Within DFT-r2SCAN, YHgTl in P-3m1 is found to have an electron occupation of the 6p subshell per thallium atom of 2.3 and a normalized first moment of the occupied Tl 6p projected density of states about EF of -3.00 eV.
Within r2SCAN+D3(BJ), a sheet of Sc2Sb2Se3Te3 in Cm (2 layers) is found to have a cleavage energy of 0.43 J/m2.